| Compound | Space group | Functional | Formation energy [eV/atom] |
|---|---|---|---|
| orthorhombic Li2CaBeN2 | Pnnm, no. 58 | r2SCAN meta-GGA | -0.85 |